Calculated properties

According to r²SCAN, tetragonal Au₇Hg in I4/mmm, tetragonal has a total magnetic moment of 0.00 μB per formula unit.